Calculated properties

Within PBEsol, neutral Cu_Sc (10-fold site) in Cu1 Ga2 Sc2 (#12) (supercell size: 30 atoms, reference: pure elements) is found to have an E_form of 1.80 eV. Neutral V_Ni in Al4 Mn1 Ni2 (#166) (supercell size: 28 atoms, reference: pure elements) was studied in LDA (remark: doubtful: it includes the strain energy of another functional's geometry), where its E_form equals 2.26 eV. A neutral Ru vacancy in Y3Ru4Si12 (Cmce) (site 8f at 0 0.13 0.63, Ru-rich) was studied in r²SCAN, where its E_form equals 3.26 eV. Within r²SCAN+rVV10, a neutral He interstitial in Y3Si2 (P4/mbm) (30-atom cell, Y-rich) is found to have an E_form of 1.79 eV. Neutral V_Nb in Nb1 Si1 (#198) (32-atom supercell, Si-rich conditions) was studied in r²SCAN, where its E_form equals 2.87 eV. Within PBEsol, neutral Rh_Ni in Ga2 La1 Ni1 Rh1 (#129) (supercell size: 30 atoms, reference: pure elements) is found to have an E_form of -0.44 eV. Neutral V_Te (site 1 of 6) in Sb5 Sc1 Se3 Te6 (#1) (supercell size: 30 atoms, reference: pure elements) was studied in LDA (remark: doubtful: it includes the strain energy of another functional's geometry), where its E_form equals 1.72 eV. Within r²SCAN, neutral V_Zn in As2 Ca1 Zn2 (#164) (Zn-rich chemical potentials) is found to have an E_form of 1.45 eV.